r2SCAN + SOC gives holes in SrTaF7 in P21/m (remark: The holes are so heavy that they may hop rather than move in bands, which the calculation assumes) a thermoelectric power at 600 K and a carrier density of 1e+18 cm⁻³ of 813 μV K⁻¹, a thermoelectric power at 600 K and a carrier density of 1e+19 cm⁻³ of 615 μV K⁻¹, a thermoelectric power at 600 K and a carrier density of 1e+20 cm⁻³ of 418 μV K⁻¹ and a thermoelectric power at 600 K and a carrier density of 1e+21 cm⁻³ of 227 μV K⁻¹.
HSE06 + SOC gives electrons in SrCaCr2O8 in I-4m2 a thermoelectric power at 600 K and a carrier density of 1e+18 cm⁻³ of -625 μV K⁻¹, a thermoelectric power at 600 K and a carrier density of 1e+19 cm⁻³ of -427 μV K⁻¹, a thermoelectric power at 600 K and a carrier density of 1e+20 cm⁻³ of -235 μV K⁻¹ and a thermoelectric power at 600 K and a carrier density of 1e+21 cm⁻³ of -82 μV K⁻¹.
HSE06 + SOC predicts that valence-band holes in Cs₂PbO₃ (cesium lead oxide) in #63 has a thermoelectric power at 600 K and a carrier density of 1e+18 cm⁻³ of 705 μV K⁻¹, a thermoelectric power at 600 K and a carrier density of 1e+19 cm⁻³ of 506 μV K⁻¹ and a thermoelectric power at 600 K and a carrier density of 1e+20 cm⁻³ of 307 μV K⁻¹.
HSE06 + SOC gives valence-band holes in BaSbF₅ in #57 a thermoelectric power at 600 K and a carrier density of 1e+18 cm⁻³ of 696 μV K⁻¹, a thermoelectric power at 600 K and a carrier density of 1e+19 cm⁻³ of 498 μV K⁻¹, a thermoelectric power at 600 K and a carrier density of 1e+20 cm⁻³ of 301 μV K⁻¹ and a thermoelectric power at 600 K and a carrier density of 1e+21 cm⁻³ of 123 μV K⁻¹.
r2SCAN+U + SOC predicts that valence-band holes in Rb₂NiF₆ (rubidium nickel fluoride) in #225 (remark: The holes are so heavy that they may hop rather than move in bands, which the calculation assumes) has a thermoelectric power at 600 K and a carrier density of 1e+18 cm⁻³ of 934 μV K⁻¹, a thermoelectric power at 600 K and a carrier density of 1e+19 cm⁻³ of 736 μV K⁻¹, a thermoelectric power at 600 K and a carrier density of 1e+20 cm⁻³ of 538 μV K⁻¹ and a thermoelectric power at 600 K and a carrier density of 1e+21 cm⁻³ of 339 μV K⁻¹.
HSE06 + SOC gives valence-band holes in LiAgV₂O₄F₄ in #13 (remark: The holes are so heavy that they may hop rather than move in bands, which the calculation assumes) a thermoelectric power at 600 K and a carrier density of 1e+18 cm⁻³ of 875 μV K⁻¹, a thermoelectric power at 600 K and a carrier density of 1e+19 cm⁻³ of 676 μV K⁻¹, a thermoelectric power at 600 K and a carrier density of 1e+20 cm⁻³ of 478 μV K⁻¹ and a thermoelectric power at 600 K and a carrier density of 1e+21 cm⁻³ of 281 μV K⁻¹.
r2SCAN + SOC predicts that valence-band holes in pyrite-type SnO₂ has a thermoelectric power at 600 K and a carrier density of 1e+18 cm⁻³ of 873 μV K⁻¹, a thermoelectric power at 600 K and a carrier density of 1e+19 cm⁻³ of 675 μV K⁻¹, a thermoelectric power at 600 K and a carrier density of 1e+20 cm⁻³ of 476 μV K⁻¹ and a thermoelectric power at 600 K and a carrier density of 1e+21 cm⁻³ of 278 μV K⁻¹.
r2SCAN + SOC gives valence-band holes in half-Heusler YPdBi (remark: The undoped crystal's own electrons and holes change the coefficient by 10 μV/K or more up to 10¹⁹ per cm³ at 300 K, up to 10²⁰ at 600 K and up to 10²⁰ at 900 K, and the second set's often at heavier doping and lower temperature too. Those values, of which some even have their sign reversed, hang on the gap, and on giving electrons and holes the same relaxation time. HSE06 gives these bands a gap of 0.12 eV) a thermoelectric power at 600 K and a carrier density of 1e+18 cm⁻³ of -6 μV K⁻¹, a thermoelectric power at 600 K and a carrier density of 1e+19 cm⁻³ of 21 μV K⁻¹ and a thermoelectric power at 600 K and a carrier density of 1e+20 cm⁻³ of 99 μV K⁻¹.
r2SCAN + SOC gives free carriers (electrons) in Ca₆Te₅Se in #12 a thermoelectric power at 600 K and a carrier density of 1e+18 cm⁻³ of -578 μV K⁻¹, a thermoelectric power at 600 K and a carrier density of 1e+19 cm⁻³ of -381 μV K⁻¹, a thermoelectric power at 600 K and a carrier density of 1e+20 cm⁻³ of -192 μV K⁻¹ and a thermoelectric power at 600 K and a carrier density of 1e+21 cm⁻³ of -54 μV K⁻¹.
r2SCAN + SOC gives valence-band holes in La₂CrO₆ (lanthanum chromium oxide) in #15 a thermoelectric power at 600 K and a carrier density of 1e+18 cm⁻³ of 831 μV K⁻¹, a thermoelectric power at 600 K and a carrier density of 1e+19 cm⁻³ of 632 μV K⁻¹, a thermoelectric power at 600 K and a carrier density of 1e+20 cm⁻³ of 434 μV K⁻¹ and a thermoelectric power at 600 K and a carrier density of 1e+21 cm⁻³ of 235 μV K⁻¹.
r2SCAN + SOC predicts that holes in rock-salt RbI in Fm-3m has a thermoelectric power at 600 K and a carrier density of 1e+18 cm⁻³ of 728 μV K⁻¹, a thermoelectric power at 600 K and a carrier density of 1e+19 cm⁻³ of 530 μV K⁻¹, a thermoelectric power at 600 K and a carrier density of 1e+20 cm⁻³ of 334 μV K⁻¹ and a thermoelectric power at 600 K and a carrier density of 1e+21 cm⁻³ of 157 μV K⁻¹.
r2SCAN + SOC predicts that free carriers (electrons) in AuAlSe₂ (gold aluminum selenide) in #84 has a thermoelectric power at 600 K and a carrier density of 1e+18 cm⁻³ of -667 μV K⁻¹, a thermoelectric power at 600 K and a carrier density of 1e+19 cm⁻³ of -469 μV K⁻¹, a thermoelectric power at 600 K and a carrier density of 1e+20 cm⁻³ of -276 μV K⁻¹ and a thermoelectric power at 600 K and a carrier density of 1e+21 cm⁻³ of -111 μV K⁻¹.